DFT results

## tetragonal CuInSnTe₄ (I-4, #82)
DFT (PBEsol) results
cell volume: 446.3 Å³
number of atoms in the cell: 14

## monoclinic Pm₂Mo₃O₁₂ (C2/c, #15)
HSE06 hybrid DFT results
cell volume V (Z = 4): 983.3 Å³

## triclinic C₁₂H₄₄N₄O₁₆P₄ (P-1, #2)
r2SCAN+rVV10 results
unit cell volume: 642.4 Å³
number of atoms in the cell: 80

## rhombohedral In₇As₄Sb₃ (R3m, #160)
r2SCAN meta-GGA results
unit cell volume (hexagonal axes): 1316 Å³
number of atoms in the cell: 42

## tetragonal Ho₂NiGa₁₂ (P4/nbm, #125)
DFT (PBE) results
cell volume V (30 atoms): 553.5 Å³

## trigonal NbMoCdC (P-3m1, #164)
r2SCAN meta-GGA results
unit cell volume: 121.5 Å³
number of formula units Z: 2
volume per atom: 15.19 Å³

## Bi2Te2S (C2/m)
HSE06+D3(BJ) results
cell volume: 294.6 Å³
number of formula units Z: 2
volume per atom: 29.46 Å³

## rhombohedral Li₂MgZnH₆ (R3, #146)
MACE-MPA-0 (machine-learned potential) results
cell volume (hexagonal axes): 281.0 Å³
number of formula units Z: 3

## monoclinic In₃Cr₂NiO₆ (C2/m, #12)
PET-OMat-S (machine-learned potential) results
remark: not the ground state
conventional cell volume (24 atoms): 316.3 Å³

## rhombohedral BaSrHf₆O₁₂ (R3m, #160)
DFT (PBE) results
unit cell volume (hexagonal axes): 806.2 Å³
number of formula units Z: 3
volume per atom: 13.44 Å³

## tetragonal BiAlPAs (P-4m2, #115)
DFT-LDA results
unit-cell volume: 212.1 Å³
number of formula units Z: 2

## orthorhombic YOsP (Pnma, #62)
r2SCAN meta-GGA results
volume of the conventional unit cell: 204.7 Å³
number of atoms in the cell: 12